1. CoN₂Se₂ (C2/m): r2SCAN+rVV10 cell volume V 190.2 Å³, number of atoms in the cell 10, volume per atom 19.02 Å³
2. anatase-type ZrO₂: PBE unit cell volume 175.9 Å³, number of formula units Z 4